Calculations on AlFe₄ in No. 87 with r2SCAN yield a unit cell volume (Z = 2) of 121.7 Å³ and a volume per atom of 12.17 Å³. With r2SCAN, we obtain for Sc3Bi2Te in C2/m a unit cell volume of 638.6 Å³ and a number of formula units Z of 4. Calculations on AlAsBiIn in No. 160 with WC yield a unit cell volume (hexagonal axes) of 358.9 Å³, a number of formula units Z of 3 and a volume per atom of 29.91 Å³. With r2SCAN+rVV10, we obtain for TaTe2 in R3m a volume of the conventional unit cell (hexagonal axes, Z = 12) of 985.3 Å³. With PET-OMAD-S (machine-learned potential), we obtain for Al₂GaSb₃ in No. 20 a volume of the conventional unit cell (24 atoms) of 694.3 Å³. With r2SCAN, we obtain for CsS₂Sc in No. 166 a volume of the unit cell (hexagonal axes) of 312.4 Å³, a number of atoms in the cell of 12 and a volume per atom of 26.03 Å³. With PBE, we obtain for AgBiAsI in Pmc21 a volume of the conventional unit cell (8 atoms) of 261.4 Å³ and a volume per atom of 32.67 Å³. With PET-MAD-S 1.6 (machine-learned potential), we obtain for CoHfNiY in No. 26 a unit cell volume (Z = 2) of 140.6 Å³. Calculations on ordered Ge₁.₅Si₁.₅N₄ in No. 166 with r2SCAN yield a volume of the conventional unit cell (hexagonal axes) of 380.8 Å³ and a number of atoms in the cell of 42. Calculations on Co2AlSb in I4/mmm with r2SCAN yield a unit cell volume (Z = 4) of 269.4 Å³ and a volume per atom of 16.84 Å³. With HSE06, we obtain for Au₃Co₂NiO₆ in No. 12 (remark: not the ground state) a unit cell volume of 266.9 Å³ and a number of formula units Z of 2. Calculations on Cd₂SSe₂Zn in No. 8 with LDA yield a unit cell volume (Z = 2) of 292.9 Å³ and a volume per atom of 24.41 Å³.